Simulation summary

* 4H-SiC, platinum interstitial migration, neutral charge state: HSE06 (remark: this method missed its lab check) migration barrier (within the (0 0 1) plane) 0.85 eV